According to HISS, Pb2 Rh1 [I4/mcm] (remark: without LO-TO splitting) has a maximum zone-center phonon frequency (no LO-TO splitting) of 184 cm^-1. According to DFT-PBEsol, Ni1 Si2 Y2 Zn1 [Pmm2] (at 7.5 gigapascals) (remark: doubtful: it relaxed to a cell whose proportions differ from the given one's by over 8%) has a density of states N(E) averaged over approximately E_F ± 0.2 eV of 0.497 states/eV per atom. At the DFT-r2SCAN level, a (110)-oriented surface of α-PbO2-type MnF₂ shows a γ_surf of 0.6 J m-2. At the r2SCAN+rVV10 level, Br6 K4 Sr1 [R3̄c] shows a ΔE_f of -2.1 eV/atom. At the DFT-r2SCAN level, the (100) surface of Ba2La(CO3)3F [P21/m] (ending in 2 O over O) shows an outward relaxation of surface O atoms relative to the slab center of -0.13 Å. According to HSE12s, half-Heusler TiIrAs has a cell volume per atom of 17 Å^3/atom. According to DFT-r2SCAN, a (100)-oriented surface of MgAgAs-type PrPtBi has a work function φ of 3.7 eV. According to rVV10, At1 I7 Zn4 [Cm] (remark: doubtful) has an electron effective mass m* of 0.36 mₑ. According to r2SCAN+rVV10 with HSE06 band edges, orthorhombic lead chloride (100) deposited on orthorhombic Te₂SO₇(010) has a VBM of the film relative to the substrate of 1.29 eV and a CBM of the film relative to the substrate of 0.722 eV. According to DFT-r2SCAN, Mn2Al [I4/mmm] has a Mn 3d partial density of states at the Fermi level per eV per Mn atom of 0.92 and an Al 3p partial density of states at the Fermi level per eV per Al atom of 0.14. According to r2SCAN+rVV10, Cl8 Rb1 Ta1 Tl2 [P2/m] has an electron effective mass m* of 2.30 mₑ. According to DFT (LDA), Ag1 Ga1 Se2 [R3̄m] (using the AgInSe₂ cell parameters) has a density of states N(E) averaged over approximately E_F ± 0.2 eV of 0.360 states/eV per atom and an average Fermi velocity of 4.473 10⁵ m/s. According to DFT-r2SCAN, WNi4Pt4 [I4/mmm] has a bulk modulus B_0 of 248 GPa. At the r2SCAN+rVV10 level, H5 K2 N1 [Cm] shows a hull distance of 28 meV/atom, an E_coh of 2.60 eV/atom and a ρ_calc of 1.35 g/cc. According to DFT-r2SCAN, Au1 La2 Zn16 [R3m] has an imaginary part of the interband dielectric function at 0.5 eV of 109, an imaginary part of the interband dielectric function at 0.75 eV of 62, an imaginary part of the interband dielectric function at 1 eV of 46, an imaginary part of the interband dielectric function at 1.25 eV of 39, an imaginary part of the interband dielectric function at 1.5 eV of 36 and an imaginary part of the interband dielectric function at 2 eV of 31. According to DFT-r2SCAN, C2 O2 Rb1 [C2/m] has a NN C–O separation of 1.25 Å and a NN Rb–O separation of 2.85 Å.